Simulation summary

r²SCAN gives TaCuGaAl [Pmmm] a mean atomic volume of 14.6 Å^3/atom.

r²SCAN gives Ga4B6O15 [R3] a mean atomic volume of 10.7 Å^3/atom.

r²SCAN predicts that Tl₂CdZnF₆ [P4/mmm] has a mean atomic volume of 15.6 Å^3/atom.

r2SCAN+U gives Rb₂KUCl₈ [P2/m] a mean atomic volume of 38.2 Å^3/atom.

PET-MAD-S 1.6 (machine-learned potential) predicts that BaSrCa₂Sn₂ [Pmn2₁] has a mean atomic volume of 36.5 Å^3/atom.

r2SCAN+rVV10 gives Ba₂Ag₄SnSb₃ [P4̄m2] a mean atomic volume of 26.6 Å^3/atom.

r²SCAN gives KTaSiO₅ [C2/c] a mean atomic volume of 13.0 Å^3/atom.

r²SCAN predicts that Ba₃Al₂GeSi [Imm2] has a mean atomic volume of 31.9 Å^3/atom.